Computed values

* tetragonal Y5CoTe4 (I4/m): r2SCAN+rVV10 G 35.0 GPa, E-modulus 86.7 GPa, Poisson's ratio σ 0.24, ρ_calc 5.94 g/cm3, modulus of hydrostatic compression 55.0 GPa, universal elastic anisotropy (AU) 0.43
* tetragonal Eu2Sc2Sn2O (I4/mmm): HSE06 calculated band gap 0.00 eV
* TiN(001) bonded to HfSi2(111): r2SCAN+rVV10 reversible work per unit area to separate the interface into two free surfaces 1.46 J m⁻², work of adhesion Wad (at most 2γ_metal) 1.46 J m⁻², contact angle (CA) 100 deg, vertical distance across the interface 1.87 Å
* alpha-LiAlH4 (P2_1/c), hole carriers: HSE06+SOC maximum PF/τ at 300 K 9.4 ×10¹⁰ W/(m K² s), maximum PF/τ at 600 K 23 ×10¹⁰ W/(m K² s), maximum PF/τ at 900 K 34 ×10¹⁰ W/(m K² s)
* monoclinic RbAgZrTe2S (P2_1/m): HSE06 calculated band gap 0.56 eV
* SrMn2(PO4)2 (P-1): r2SCAN+U volume per atom 13.2 Å3/atom
* tetragonal V2CuAl (P4/mmm): r2SCAN ⟨V_Bader⟩(V) 12.3 Å3, ⟨V_Bader⟩(Cu) 17.5 Å3, ⟨V_Bader⟩(Al) 11.7 Å3
* rhombohedral La4Mg3In (R-3m): r2SCAN G 21.1 GPa, E-modulus 53.2 GPa, Poisson's ratio σ 0.26, ρ_calc 4.94 g/cm3, modulus of hydrostatic compression 37.0 GPa, universal elastic anisotropy (AU) 2.8
* orthorhombic CsCeBr4 (Cmcm): r2SCAN+U shifted to the HSE06 gap static index of refraction (electronic only) 1.62, ion-clamped dielectric constant 2.61, real refractive index (589 nm) 1.64, long-wavelength refractive-index anisotropy 0.019, optical birefringence at 589 nm 0.020, Abbe number Vd 45
* Mg4Co7P6 (Im-3m): r2SCAN NN Co–P separation 2.27 Å, NN Mg–Co separation 2.62 Å
* Ir: r2SCAN ρ(300 K) 4.7 micro-ohm cm; vs lab value: resistivity = 5.1 μΩ cm (fcc, 293 K)
* orthorhombic SrAl4Se7 (Pmn2_1): r2SCAN+rVV10 electron band mass 0.50 m_0
* trigonal W2MoGeC4 (P3m1), (11-20) biaxial strain, ε = +1%: r2SCAN wavenumber of the lowest-lying optical phonon at the Brillouin zone centre (negative if imaginary) 57.95 cm⁻¹
* orthorhombic Hf3Mn2Ga6 (Pmmn): r2SCAN largest local moment 3.32 μB, saturation magnetization 0.00 T, Fermi-level spin polarization magnitude 0.00 %, energy advantage of parallel spin alignment over the best alternative arrangement -40 meV per magnetic atom
* orthorhombic SrAgAuGe (Pmm2): r2SCAN heat of formation -0.54 eV atom⁻¹
* tetragonal Ti2CrAg (P4/mmm): MACE-MPA-0 (machine-learned potential) (remark: doubtful: it relaxed to a cell whose proportions differ from the given one's by over 8%) wavenumber of the lowest-lying optical phonon at the Brillouin zone centre (negative if imaginary) 90.81 cm⁻¹
* Sb2SeO6 (Ccce): r2SCAN mh* (harmonic average over directions) 1.347 m_0, median of the optical transition energies 6.215 eV
* tetragonal Ti2Ag5 (I4/mmm): r2SCAN (remark: metallic, and in good metals electrons carry most of the heat) bulk-to-shear modulus ratio 2.84, speed of sound (longitudinal) 4.30 km s⁻¹, transverse wave speed cT 2.10 km s⁻¹, mean acoustic wave velocity 2.36 km s⁻¹, T_Debye 273 K, κ_min 0.71 W/m·K
* CaAg3In2 (C2/m): r2SCAN elastic tensor component C46 -7.7 GPa
* tetragonal Y2MgIn (P4/mmm): r2SCAN spectral reflectance R(λ) at 450 nm 51 %, spectral reflectance R(λ) at 550 nm 53 %, spectral reflectance R(λ) at 633 nm 55 %, spectral reflectance R(λ) at 650 nm 56 %
* monoclinic Cu2SiSe3 (Cc), substitutional F impurity at the Se site, at (0.38, 0.42, 0.12), Wyckoff 4a: r2SCAN with HSE06 band edges transition level (1+/1−) above Ev 0.89 eV, transition level (1+/1−) below Ec 0.51 eV
* P4_2/nmc Nb4O5(100)/F-43m BeS(110): r2SCAN+rVV10 (remark: this method failed a lab check: work of separation) work per unit area to separate the interface into two free surfaces 2.15 J m⁻²
* tetragonal Ba2AuIn3Ga4 (P-4m2): r2SCAN Ba 5d projected DOS at the Fermi level (states/eV per Ba atom) 0.35, Au 5d projected DOS at the Fermi level (states/eV per Au atom) 0.10, In 5s projected DOS at the Fermi level (states/eV per In atom) 0.021, In 5p projected DOS at the Fermi level (states/eV per In atom) 0.22, Ga 4s projected DOS at the Fermi level (states/eV per Ga atom) 0.059, Ga 4p projected DOS at the Fermi level (states/eV per Ga atom) 0.35
* SrCa2Mg2 (P4/mbm): r2SCAN hyperbolic bandwidth 0.00 eV, average interband ε₂ between 800 and 2500 nm 32